Simulation summary

formula & symmetry & theory & result \\
\hline
C7H14BrNO & P-1 & r2SCAN+rVV10 & E_hull 183 meV/atom; cohesive energy E_c 4.20 eV/atom; ρ_calc 1.60 g/cc \\
cesium barium thorium sulfide Cs2BaThS4 & P2/m & r2SCAN+rVV10 & E_hull 0.0 meV/atom; cohesive energy E_c 4.87 eV/atom; ρ_calc 4.69 g/cc; ΔH_f (incl. SOC) -2.069 eV/atom \\
rubidium silver cerium fluoride Rb3Ag2CeF9 & P-3m1 & r2SCAN & E_hull 82 meV/atom; cohesive energy E_c 4.13 eV/atom; ρ_calc 4.42 g/cc \\
metatelluric acid & P2_1/c & r2SCAN+rVV10 & E_hull 0.0 meV/atom; cohesive energy E_c 3.71 eV/atom; ρ_calc 4.87 g/cc; ΔH_f (incl. SOC) -1.042 eV/atom \\